| crystal | symmetry | system | theory | result |
|---|---|---|---|---|
| Hf$_{2}$VAl | P4/mmm | cell parameters taken from Hf$_{2}$VIn | DFT (LDA) | density of states within about 0.2 eV of the Fermi level 1.212 states/eV per atom; mean Fermi velocity 2.603 10⁵ m/s; spin polarisation near the Fermi level -21.80 %; largest spin moment on one atom 0.481 μB |
| polar orthorhombic ZrO$_{2}$ | - | point defect Co$_{Zr}$ | r²SCAN with HSE06 band edges | unpaired electrons (charge +2) 1; unpaired electrons (charge +1) 2; unpaired electrons (charge 0) 1; unpaired electrons (charge -1) 4; unpaired electrons (charge -2) 3 |